Simulation summary

| compound | symmetry | system | functional | result |
|---|---|---|---|---|
| η-Ti₄Ni₂O | - | neutral vacant Ni site, Ni-rich limit | r2SCAN meta-GGA | unrelaxed defect formation energy 2.58 eV; total magnetic moment change ΔM -5.4 Bohr magnetons |
| TaVGe | P4/nmm, No. 129 | - | BEEF-vdW | D(E) averaged from about 0.2 eV below to about 0.2 eV above EF 0.618 states/eV per atom |